{"formula": "Tl2SrMnF6", "sg": "Pmmn, orthorhombic", "xc": "r2SCAN+U", "local magnetic moment on Mn [μB]": 4.23}
{"formula": "La2MgCu2", "sg": "P4/mbm, tetragonal", "xc": "DFT (r2SCAN)", "real dielectric function ε1(633 nm)": -6.9, "imaginary permittivity ε″ at 633 nm": 10}
{"formula": "Mg3Pt2Ga", "sg": "Ibam, orthorhombic", "xc": "DFT (r2SCAN)", "Pt 5d orbital occupancy per atom": 9.4, "centre of gravity of the occupied Pt 5d states with respect to the Fermi energy [eV]": -3.51, "Ga 4s orbital occupancy per atom": 1.3, "centre of gravity of the occupied Ga 4s states with respect to the Fermi energy [eV]": -7.02, "Ga 4p orbital occupancy per atom": 2.6, "centre of gravity of the occupied Ga 4p states with respect to the Fermi energy [eV]": -4.20}
{"formula": "Fm-3m CoSi2 (110)/Immm K2PtS2 (011) interface", "xc": "r2SCAN+rVV10 with HSE06 band edges", "remark": "this method failed a lab check: a barrier's change between two metals on one substrate", "Ec − EF at the interface [eV]": 0.74, "EF − Ev at the interface [eV]": 1.67}
{"formula": "SrPd9As2", "sg": "I4_1/amd, tetragonal", "xc": "DFT (r2SCAN)", "CIELAB lightness L*": 83, "CIE a*": -2, "CIELAB b* (+ yellow, − blue)": 3, "CIELAB chroma C*": 4}
{"formula": "ScRhSi", "sg": "Pnma", "case": "(001) surface", "xc": "DFT (r2SCAN)", "surface energy γ [J m-2]": 2.00}
{"formula": "C5H7ClNO4PZn", "sg": "P2_1/c, monoclinic", "xc": "r2SCAN+rVV10 shifted to the HSE06 gap", "n (λ = 589 nm, E at 50° to c)": 1.59, "b-axis refractive index at 589 nm": 1.74, "refractive index for 589 nm light polarised at an angle of 32° to the a-axis": 1.78}
{"formula": "Bi2MoO6", "sg": "Pbca, orthorhombic", "xc": "r2SCAN shifted to the HSE06 gap", "long-wavelength limit of the optical refractive index n∞": 2.75, "electronic dielectric constant": 7.57, "refractive index at a wavelength of 589 nm": 3.12, "static electronic birefringence": 0.073, "birefringence at 589 nm": 0.353, "direct optical absorption onset E_onset at 1 μm⁻¹ [eV]": 1.24}
{"formula": "rutile FeF2", "sg": "P4_2/mnm, tetragonal", "xc": "hybrid DFT (HSE06)", "bulk modulus [GPa]": 104, "observed": "bulk modulus = 99.6 GPa (rutile, isothermal, ultrasonic)"}
{"formula": "RuAsSe", "sg": "P2_1, monoclinic", "case": "I atom occupying a Se lattice site (I_Se), site at 0.35 0.88 0.88, multiplicity 2, Wyckoff letter a", "xc": "r2SCAN with HSE06 band edges", "remark": "further charges may be stable", "(0/1+) donor level above the valence band [eV]": 1.64, "(0/1+) donor level below the conduction band [eV]": 0.05}
{"formula": "HfO2", "sg": "Pca2_1, orthorhombic", "case": "Si–La defect pair (Si_Hf–La_Hf)", "xc": "hybrid DFT (HSE06)", "remark": "the host may rearrange around La_Hf–Si_Hf(+1)", "defect magnetic moment μ in the q = +1 state [μB]": 2}
{"formula": "Sr2ZnSbO6", "sg": "R-3, rhombohedral", "xc": "DFT (r2SCAN)", "hyperbolic window width [eV]": 0.00, "average interband ε₂ between 800 and 2500 nm": 4.1}
{"formula": "CsLaCdO3", "sg": "P21/m", "xc": "DFT (r2SCAN)", "valence-band separation Ev1 − Ev2 [eV]": 0.00}
{"formula": "Rh4GeSb3", "sg": "Pm, monoclinic", "xc": "DFT (r2SCAN)", "Sb 5s orbital occupancy per atom": 1.6, "centre of gravity of the occupied Sb 5s states with respect to the Fermi energy [eV]": -10.40, "Sb 5p orbital occupancy per atom": 3.1, "centre of gravity of the occupied Sb 5p states with respect to the Fermi energy [eV]": -4.39}
{"formula": "Pd4Au", "sg": "Immm", "case": "+1.5% biaxial strain in the (010) plane, other dimensions held", "xc": "DFT (r2SCAN)", "calculated energy gap [eV]": 0.00}
{"formula": "NaCaTiCl6", "sg": "C2/c, monoclinic", "xc": "r2SCAN+U+rVV10", "magnetic moment [Bohr magnetons per atom]": 0.11}
{"formula": "NiAuTe4", "sg": "P2/m", "case": "As substituting for Au, 1 in 4", "xc": "DFT-PBEsol", "density of states within about 0.4 eV of the Fermi energy [states/eV per atom]": 0.509}
{"formula": "MgCdSn2As4", "sg": "I-4", "case": "Sb on Sn's site, site 2d at 0 0.5 0.75", "xc": "hybrid DFT (HSE06)", "(0/1+) donor level above the valence band [eV]": 0.84, "(0/1+) donor level below the conduction band [eV]": 0.00}
{"formula": "Ba8AsP3Cl4", "sg": "R-3m, rhombohedral", "xc": "r2SCAN+SOC", "r2SCAN gap with SOC [eV]": 1.30}
{"formula": "CH3Cl", "sg": "Cmc2_1, orthorhombic", "xc": "r2SCAN+D3(BJ)", "remark": "without LO-TO splitting", "highest-frequency Γ mode without LO–TO splitting [cm^-1]": 3187}
{"formula": "C12H17NO3S", "sg": "P-1, triclinic", "xc": "r2SCAN+rVV10", "bulk modulus divided by modulus of rigidity": 1.90, "vl [km s⁻¹]": 3.88, "transverse acoustic velocity [km s⁻¹]": 2.16, "Debye sound velocity vD [km s⁻¹]": 2.40, "Debye temperature (ΘD) [K]": 346, "κL,min [W m⁻¹ K⁻¹]": 1.1}
{"formula": "MgRh6Al5", "sg": "Immm, orthorhombic", "xc": "DFT (r2SCAN)", "atomic volume [Å³ per atom]": 13.4}
{"formula": "LiAlMo2O8", "sg": "P-1, triclinic", "xc": "DFT (r2SCAN)", "Al NQCC (absolute value) [MHz]": 2.99, "highest-frequency Al NQR line [MHz]": 0.796}
{"formula": "Y3WB7", "sg": "Cmcm, orthorhombic", "case": "hole-type charge carriers", "xc": "HSE06+SOC", "300 K Seebeck coefficient when doped to 1e+18 carriers per cubic centimeter [μV K⁻¹]": -28, "300 K Seebeck coefficient when doped to 1e+19 carriers per cubic centimeter [μV K⁻¹]": -27, "300 K Seebeck coefficient when doped to 1e+20 carriers per cubic centimeter [μV K⁻¹]": -17, "300 K Seebeck coefficient when doped to 1e+21 carriers per cubic centimeter [μV K⁻¹]": 44}